Calculated properties

crystal & system & functional & mean density of states in a window of roughly ±0.4 eV centred on E$_{F}$ [states/eV per atom] \\
\hline
antiperovskite Ca3TlN & V_{N}^{0} defect, 40 atoms/cell & HSE06 & 0.550 \\